DFT results

[N12] cadmium silicon diphosphide in I4̄2d, +1.5% strain along [100], no Poisson relaxation: lowest optical-branch frequency at the BZ center (negative for an imaginary mode) = 72.03 cm-1
[PET-MAD-S 1.6+D3(BJ) (machine-learned potential)] ordered Rb₂S₀.₅Se₀.₅ in P4/mmm: lowest optical-branch frequency at the BZ center (negative for an imaginary mode) = 53.78 cm-1
[r2SCAN] β-Y2Si2O7 in C2/m: lowest optical-branch frequency at the BZ center (negative for an imaginary mode) = 111.0 cm-1, mean electronic dielectric constant ε∞ = 3.058, static refractive index n(0) averaged over directions = 1.749; vs expt.: Y2Si2O7 (phase not stated): refractive index = 1.744 (at 589 nm, greatest principal value)
[PBEsol] AsMgRu in P4/nmm: lowest optical-branch frequency at the BZ center (negative for an imaginary mode) = 123.4 cm-1, e-ph resistivity at 300 K (I ∥ ab) = 56.64 uOhm cm, phonon contribution to the c-axis resistivity at 300 K = 183.6 uOhm cm, electron-phonon mass enhancement parameter λ = 1.070, mean free path le of conduction electrons at 300 K = 2.287 nm
[PBEsol] Au₃NbTe₄ in P4̄3m, ε_biax = -3% in the (110) plane: lowest optical-branch frequency at the BZ center (negative for an imaginary mode) = 34.13 cm-1
[GFN1-xTB (tight binding)] In6NP5 in Pmm2: lowest optical-branch frequency at the BZ center (negative for an imaginary mode) = 42.68 cm-1
[r2SCAN] CeCo₂MgP₂ in P3̄m1: lowest optical-branch frequency at the BZ center (negative for an imaginary mode) = 112.2 cm-1
[PBEsol] Ir₂O₆Sr in P3̄1m, +3.6% [112̄0]/[11̄00] shear strain: lowest optical-branch frequency at the BZ center (negative for an imaginary mode) = 107.9 cm-1
[PBEsol] AlNi₂P in P2₁/c: lowest optical-branch frequency at the BZ center (negative for an imaginary mode) = 134.2 cm-1
[r2SCAN] Mn₃NbRu₃Ta₂Ti₃ in Cmm2: lowest optical-branch frequency at the BZ center (negative for an imaginary mode) = 118.5 cm-1
[PET-OMat-S (machine-learned potential)] FK₂O₂Rh in P3̄m1: lowest optical-branch frequency at the BZ center (negative for an imaginary mode) = 94.54 cm-1
[HSE06] Sr2NbO4 in I4/mmm: lowest optical-branch frequency at the BZ center (negative for an imaginary mode) = 90.06 cm-1
[BEEF-vdW] 1T-PdSe2 in P-3m1: lowest optical-branch frequency at the BZ center (negative for an imaginary mode) = 116.3 cm-1
[r2SCAN] Ca3N2 in P-3m1: lowest optical-branch frequency at the BZ center (negative for an imaginary mode) = 125.3 cm-1
[PET-OMat-S (machine-learned potential)] CoRuV₆ in Pm3̄: lowest optical-branch frequency at the BZ center (negative for an imaginary mode) = 164.9 cm-1
[PET-OMat-S (machine-learned potential)] AsNi₅Si in P4/mmm, +1% [001] uniaxial strain: lowest optical-branch frequency at the BZ center (negative for an imaginary mode) = 137.0 cm-1